First-principles data

| Compound | Symmetry | Functional | Result |
|---|---|---|---|
| TaErO2S2 | R-3m | SevenNet-0 (machine-learned potential) | volume of the unit cell (hexagonal axes, Z = 3) 285.9 Å³ |
| ZnBeSe2 | Pm | r2SCAN | volume of the unit cell (48 atoms) 953.8 Å³; volume per atom 19.87 Å³ |
| rock salt uranium(II) oxide | - | revPBE+D3 | volume of the unit cell (Z = 4) 111.7 Å³ |
| BaCaZnBi2 | Cmc21 | MACE-MPA-0 (machine-learned potential) | conventional cell volume (20 atoms) 676.6 Å³ |